{"formula": "Hf3NiRh2Ga3", "sg": "P-62m", "xc": "r²SCAN", "calculated bandgap [eV]": 0.00}
{"formula": "double perovskite MoZnBa2O6", "xc": "HSE", "calculated bandgap [eV]": 3.63}
{"formula": "C13H12S2", "sg": "P21212", "xc": "HSE", "calculated bandgap [eV]": 4.32}
{"formula": "WS2", "case": "sheet, -1% biaxial strain in its plane", "xc": "r²SCAN", "calculated bandgap [eV]": 2.07}
{"formula": "HgBe2Te3", "sg": "Cc", "xc": "HSEsol", "calculated bandgap [eV]": 2.10}
{"formula": "Ba2SSe", "sg": "R-3m", "case": "-0.8% uniaxial strain along [0001]", "xc": "N12-SX", "calculated bandgap [eV]": 3.05}
{"formula": "orthorhombic SnMgPSb", "sg": "I2_12_12_1", "case": "on the lattice of MgSnPAs", "xc": "GGA-PBEsol", "calculated bandgap [eV]": 0.51}
{"formula": "inverse Heusler Fe2CoSi", "sg": "F-43m", "xc": "HSE", "calculated bandgap [eV]": 0.00}